r2SCAN+rVV10 predicts that intermetallic Sr11Bi10 in No. 71 has a conventional cell volume (Z = 4) of 3021 Å³ and a volume per atom of 35.97 Å³.
vdW-DF3-opt1 gives Ba2Ag in I4/mcm a conventional cell volume of 486.8 Å³, a number of atoms in the cell of 12 and a volume per atom of 40.56 Å³.
r2SCAN meta-GGA gives B2MgO8Si2 in No. 62 a conventional cell volume (52 atoms) of 508.6 Å³.
r2SCAN meta-GGA gives Hf2ZrSb in I-4 a conventional cell volume of 720.3 Å³ and a number of atoms in the cell of 32.
r2SCAN+rVV10 predicts that InNb3O9 in Pc has a conventional cell volume of 667.7 Å³ and a number of atoms in the cell of 52.
r2SCAN meta-GGA predicts that sodium nickel arsenide (Na2NiAs2) in No. 63 has a conventional cell volume (Z = 4) of 417.0 Å³.
r2SCAN meta-GGA gives strontium palladium phosphide (SrPd5P2) in No. 71 a conventional cell volume (Z = 2) of 273.0 Å³.
r2SCAN+D3(BJ) gives As4S4SeTe in No. 44 a conventional cell volume (20 atoms) of 564.9 Å³.
r2SCAN+rVV10 predicts that magnesium mercury cadmium telluride (MgHg2CdTe4) in No. 121 has a conventional cell volume of 549.4 Å³, a number of formula units Z of 2 and a volume per atom of 34.34 Å³.
r2SCAN meta-GGA predicts that titanium telluride (Ti5Te4) in No. 87 has a conventional cell volume of 390.4 Å³ and a number of formula units Z of 2.
HISS predicts that gold copper germanide (Au2CuGe4) in No. 166 has a conventional cell volume (hexagonal axes) of 390.8 Å³ and a number of formula units Z of 3.
r2SCAN meta-GGA predicts that intermetallic Ta2Pd in No. 139 has a conventional cell volume (Z = 2) of 100.6 Å³ and a volume per atom of 16.77 Å³.
DFT (PBEsol) gives Al2O7Rb2Sb2 in No. 164 a conventional cell volume (13 atoms) of 234.8 Å³.
DFT (PBEsol) predicts that GeLaSbZn2 in No. 129 has a conventional cell volume of 217.1 Å³ and a number of formula units Z of 2.
DFT-LDA predicts that 1T-niobium(IV) telluride has a conventional cell volume of 74.57 Å³ and a number of atoms in the cell of 3.
DFT (PBE) predicts that YFe3Rh2 in P6/mmm has a conventional cell volume (Z = 1) of 94.32 Å³ and a volume per atom of 15.72 Å³.
r2SCAN meta-GGA predicts that barium magnesium zinc antimonide (BaMgZnSb2) in No. 119 has a conventional cell volume of 292.0 Å³ and a number of formula units Z of 2.
DFT (PBEsol) gives GeSb2Se4 in I-4m2 a conventional cell volume (Z = 2) of 355.6 Å³.
SevenNet-0 (machine-learned potential) predicts that hexagonal lanthanum oxysulphide in No. 164 has a conventional cell volume of 99.59 Å³ and a number of atoms in the cell of 5.
GFN1-xTB (tight binding) gives indium aluminum gallium phosphide (In3AlGaP5) in No. 20 a conventional cell volume of 977.4 Å³ and a number of atoms in the cell of 40.
r2SCAN meta-GGA gives intermetallic MgZr6Sn in No. 187 a conventional cell volume (Z = 1) of 179.3 Å³.
HISS gives intermetallic NiAlIn in No. 216 a conventional cell volume (12 atoms) of 204.6 Å³.
PBE+D3 gives S2Sb6Se3Te4 in No. 8 a conventional cell volume of 879.1 Å³, a number of atoms in the cell of 30 and a volume per atom of 29.30 Å³.
MACE-MPA-0 (machine-learned potential) predicts that Pt4GeSi3 in Pm has a conventional cell volume of 124.6 Å³ and a number of formula units Z of 1.
HSE06 hybrid DFT predicts that indium aluminum arsenide (In3AlAs4) in No. 25 has a conventional cell volume of 215.5 Å³ and a number of formula units Z of 1.
DFT (PBEsol) gives NiAg2Cu3Ir in Cm a conventional cell volume of 184.3 Å³, a number of atoms in the cell of 14 and a volume per atom of 13.17 Å³.
r2SCAN+U gives MoBr3 (molybdenum(III) bromide) in No. 193 a conventional cell volume of 261.6 Å³, a number of formula units Z of 2 and a volume per atom of 32.70 Å³.
DFT (PBE) predicts that Hf3Ti6Os4Co in P63/mmc has a conventional cell volume of 480.8 Å³ and a number of atoms in the cell of 28.
HSE06 hybrid DFT predicts that vanadium nickel silicide (VNi2Si2) in No. 139 has a conventional cell volume (10 atoms) of 121.8 Å³.
HSE06 hybrid DFT predicts that Al3InP3Sb in No. 160 has a conventional cell volume (hexagonal axes) of 571.4 Å³, a number of formula units Z of 3 and a volume per atom of 23.81 Å³.
r2SCAN+U gives 12R-Rb2LiFeF6 in R-3m a conventional cell volume (hexagonal axes, Z = 6) of 855.0 Å³ and a volume per atom of 14.25 Å³.
WC predicts that platinum nickel germanide (PtNi3Ge4) in No. 26 has a conventional cell volume of 225.8 Å³ and a number of formula units Z of 2.